{"formula": "La-Sc-Pd compound LaScPd₆", "sg": "P4/mmm, tetragonal", "xc": "r2SCAN", "Sc NQCC (absolute value) [MHz]": 0.732, "highest-frequency Sc NQR line [MHz]": 0.157}
{"formula": "interface of LaScO₃ with PbSnO₃, coherently strained to (001)-oriented PbSnO₃", "xc": "a dielectric-dependent hybrid + SOC", "remark": "this method failed a lab check: barrier for electrons", "ΔEc (second layer relative to the first layer) [eV]": -2.476}